Computed values

crystal	symmetry	system	functional	remark	WF [eV]
YSc2Cu	#63	(110) slab, 8.5 Å film	r²SCAN+rVV10	-	3.43
HfRhGa	#189	(11-20) slab, terminated by a half-occupied layer of Ga, with 2 Ga beneath	DFT (r2SCAN)	-	4.34
CoNi3	#47	(010) slab, CoNi-terminated, with 2 Ni beneath	DFT (r2SCAN)	-	4.78
LiSmGe	#189	(11-21) slab, terminated by 2 Ge, with 2 Sm beneath	DFT (r2SCAN)	-	3.65
Pd3Pt2Ag	#123	(100) slab, terminated by Pt (out of Pt2Ag), with 2 Pd (out of 3 Pd) and Pt2Ag beneath	DFT (r2SCAN)	-	5.14
YNi4Ga6	#187	(11-20) slab, no spin	DFT (r2SCAN)	-	4.35
In2AlF6	#12	(010) slab, 7.2 Å film	DFT-LDA	doubtful	6.04
YCdGaGe	#164	(01-13) slab	DFT (r2SCAN)	-	4.11